Calculated properties

Q: What does r2SCAN meta-GGA give for RhAu6Zn12 (R-3m)?
A: The N(EF) is 0.19 per eV per atom.